DFT results

MACE-MPA-0 (machine-learned potential) gives monoclinic Ni3Ag2Cu2 (C2/m, #12) a volume of the unit cell (14 atoms) of 187.0 Å³.